Within r²SCAN+rVV10, tetragonal AuPrSb2 (space group P4/nmm, no. 129) is found to have a heat of formation of -0.81 eV atom⁻¹.
Within SevenNet-0 (machine-learned potential), tetragonal U2NBiSe2 (space group P-4m2, no. 115) is found to have a heat of formation of -0.46 eV atom⁻¹.
monoclinic AlRu3Sb4 (space group Pm, no. 6) was studied in r²SCAN+rVV10, where its heat of formation equals -0.30 eV atom⁻¹.
Within DFT-r2SCAN, cubic Cu4MgCa (space group F-43m, no. 216) is found to have a heat of formation of -0.12 eV atom⁻¹.
Within DFT-PBEsol, hexagonal BiAuO2 (space group P6_3/mmc, no. 194) is found to have a heat of formation of -0.73 eV atom⁻¹.
monoclinic AlIn2NAs2 (space group Cm, no. 8) was studied in DFT-HSE06, where its heat of formation equals -0.31 eV atom⁻¹.
Within r²SCAN+rVV10, orthorhombic AlY2Sb (space group Amm2, no. 38) is found to have a heat of formation of -0.86 eV atom⁻¹.
Within DFT-r2SCAN, cubic Ga2Yb3Si3O12 (space group Ia-3d, no. 230) is found to have a heat of formation of -2.92 eV atom⁻¹.
Li3NbO4 (space group P2/c) was studied in DFT-r2SCAN, where its heat of formation equals -2.62 eV atom⁻¹.
Within DFT-PBEsol, InGa5PSb5 (space group P3m1) is found to have a heat of formation of -0.10 eV atom⁻¹.
orthorhombic GaAlSrS4 (space group I222, no. 23) was studied in DFT-HSE06, where its heat of formation equals -1.45 eV atom⁻¹.
orthorhombic BiAsS3 (space group Pnma, no. 62) was studied in r²SCAN+rVV10, where its heat of formation equals -0.27 eV atom⁻¹.
Within DFT-r2SCAN, orthorhombic Bi2TeO6 (space group Cmce, no. 64) is found to have a heat of formation of -1.25 eV atom⁻¹.
orthorhombic Rh2Y2Sb (space group Immm, no. 71) was studied in DFT-PBEsol, where its heat of formation equals -0.91 eV atom⁻¹.
Within r²SCAN+rVV10, monoclinic ScPdLaTe3 (space group P2_1/m, no. 11) is found to have a heat of formation of -1.43 eV atom⁻¹.
cubic FeRuZrSi (space group F-43m, no. 216) was studied in DFT-r2SCAN, where its heat of formation equals -0.50 eV atom⁻¹.
Within DFT-r2SCAN, kirchhoffite (CsSi2BO6) is found to have a heat of formation of -2.86 eV atom⁻¹.
Within DFT-HSE06, YPd5Al2 (space group I4/mmm) (remark: doubtful: it includes the strain energy of another functional's geometry) is found to have a heat of formation of -1.14 eV atom⁻¹.
tetragonal MnRu (space group P4/mmm, no. 123) was studied in DFT-HSE06 (remark: doubtful: it relaxed to a cell whose proportions differ from the given one's by over 8%), where its heat of formation equals 0.08 eV atom⁻¹.
Within PBE0, α-BeCl2 (space group Ibam) is found to have a heat of formation of -1.56 eV atom⁻¹. Experiment gives it a formation enthalpy of -490.8 kJ/mol (orthorhombic, 298 K).
Within TPSS, tetragonal Al2PdFe (space group P4/mmm, no. 123) (remark: doubtful: it includes the strain energy of another functional's geometry) is found to have a heat of formation of -0.66 eV atom⁻¹.
Within DFT-r2SCAN, orthorhombic uranium borocarbide (space group Cmcm, no. 63) is found to have a heat of formation of -0.52 eV atom⁻¹.
Ge3Sb4 (space group P-43m) was studied in r²SCAN+rVV10, where its heat of formation equals 0.12 eV atom⁻¹.
monoclinic Mo16V16O87Se (space group Cm, no. 8) was studied in r²SCAN+rVV10, where its heat of formation equals -2.18 eV atom⁻¹.
Within r²SCAN+U, MnO2 (space group Pbcn) is found to have a heat of formation of -1.82 eV atom⁻¹. Experiment gives MnO2 (pyrolusite, P42/mnm) a formation enthalpy of -124.2 kcal/mol (298 K).
Within DFT-HSE06, Li2HfO3 (space group C2/m) is found to have a heat of formation of -2.93 eV atom⁻¹. When Li2HfO3 (monoclinic, C2/c) is measured, the formation enthalpy is -1774 kJ/mol (298 K).
Within PET-OMAD-S (machine-learned potential), orthorhombic Pt3Cu (space group Pmmm, no. 47) is found to have a heat of formation of -0.06 eV atom⁻¹.
Within RPA@r²SCAN, Hf2Al (space group I4/mmm) is found to have a heat of formation of -0.25 eV atom⁻¹.
trigonal Cu2Ag4Au3Sb3 (space group P3m1, no. 156) was studied in DFT-HSE06, where its heat of formation equals 0.14 eV atom⁻¹.
BaTiS3 (space group Pm-3m) was studied in WC (remark: doubtful: it includes the strain energy of another functional's geometry), where its heat of formation equals -1.71 eV atom⁻¹.
Within mBEEF, tetragonal Pt4MnY2As3 (space group P-4m2, no. 115) (remark: doubtful: it includes the strain energy of another functional's geometry) is found to have a heat of formation of -0.98 eV atom⁻¹.
In2Ga4Te3S3 (space group Cm) was studied in r²SCAN+D3(BJ)-ATM, where its heat of formation equals -0.56 eV atom⁻¹.